Ni2MnSi (space group I-4m2); r2SCAN meta-GGA; largest spin moment within a sphere 3.38 μB
monoclinic Cs₂NiP₂S₆ (space group P2₁/c); r²SCAN+rVV10; largest spin moment within a sphere 1.45 μB; best other order less best altermagnet -1.1 meV per magnetic atom
tetragonal Zr₂FePt₉ (space group P4/mmm); r2SCAN meta-GGA; largest spin moment within a sphere 3.68 μB
tetragonal Zr₅MnSb₂ (space group I4/mcm); r2SCAN meta-GGA; largest spin moment within a sphere 3.53 μB